Calculated properties

At the r2SCAN level, VMoN (space group P4/nmm) (remark: without LO-TO splitting) shows a highest phonon wavenumber at q = 0 (without LO–TO splitting) of 612 cm⁻¹.
At the PET-MAD-S 1.6 (machine-learned potential) level, RaMg₂TeS₂ (space group Immm) (remark: without LO-TO splitting) shows a highest phonon wavenumber at q = 0 (without LO–TO splitting) of 318 cm⁻¹.